DFT results

r2SCAN+U predicts that LaCuMgFeO$_{6}$ (Pc, #7) has a minimum copper–oxygen bond distance d$_{min}$ of 1.82 Å, a minimum iron–oxygen bond distance d$_{min}$ of 1.82 Å, a minimum magnesium–oxygen bond distance d$_{min}$ of 2.07 Å and a minimum lanthanum–oxygen bond distance d$_{min}$ of 2.33 Å. r2SCAN+rVV10 with HSE06 band edges gives the DyH$_{2}$ (111)/InGaSb$_{2}$ (112) [zincblende (110)] contact, coincidence cell 3 (remark: this method failed a lab check: a barrier's change between two metals on one substrate; 4f levels left out) an electron barrier height of -0.0465 eV and a hole barrier height of 0.159 eV. r2SCAN predicts that Sr5Al10Si14O48 (P1) has a V/N of 14 Å³ per atom. PBEsol predicts that Mg3Hf3NiPd5 (Cmm2) has a bulk modulus B of 108 GPa. r2SCAN+rVV10 shifted to the HSE06 gap gives AgSb$_{2}$ (P2$_{1}$/c, #14) a long-wavelength refractive index of 4.28, an optical permittivity ε$_{opt}$ of 18.3, a refractive index at 589 nm of 4.59, a long-wavelength refractive-index anisotropy of 0.342, a birefringence Δn at 589 nm of 0.738 and a photon energy hν at the 1 per micron onset of direct absorption of 1.04 eV. rev-vdW-DF2 predicts that ordered In$_{0.25}$Ga$_{0.75}$S (Cm, #8) has a V/N of 23 Å³ per atom. r2SCAN+rVV10 shifted to the HSE06 gap predicts that Cs$_{2}$PtSe$_{2}$ (Immm, #71) has a calculated onset energy in excess of the band gap E$_{g}$ of 0.64 eV, a photon energy hν at the 10 per micron onset of direct absorption of 3.23 eV, a coefficient of direct absorption for 589 nm light of 0.00 per μm and a limiting efficiency of a 0.5-micrometre-thick solar cell based on the direct absorption spectrum of 7.4 %. r2SCAN+rVV10 predicts that Cs$_{2}$SnAs$_{2}$ (Ibam, #72) has a mean atoms-in-molecules (AIM) basin volume for Cs of 42.4 Å^3, a mean atoms-in-molecules (AIM) basin volume for Sn of 22.9 Å^3 and a mean atoms-in-molecules (AIM) basin volume for As of 44.1 Å^3. r2SCAN predicts that Co3PdPt4 (Cmmm) has a minimum cobalt–platinum bond distance d$_{min}$ of 2.62 Å and a minimum palladium–platinum bond distance d$_{min}$ of 2.71 Å. PET-MAD-S 1.6 (machine-learned potential) gives famatinite (Cu$_{3}$SbS$_{4}$) (+2.4% biaxial strain parallel to (100), zero out-of-plane strain) a lowest zone-centre optic mode frequency (negative when imaginary) of 75.89 cm⁻¹. r2SCAN+rVV10 predicts that Ba$_{5}$Al$_{2}$As$_{6}$ (Pbam, #55) has an elastic stiffness constant C$_{44}$ of 26.5 GPa, an elastic stiffness constant C$_{55}$ of 27.3 GPa and an elastic stiffness constant C$_{66}$ of 25.2 GPa. r2SCAN gives Fe$_{2}$ZnC (R3m, #160) a rigidity modulus of 98.3 GPa, a tensile modulus of 248 GPa, a ν of 0.26, a density of 7.49 g/cm^3, an incompressibility K of 171 GPa and a universal anisotropy of 0.05.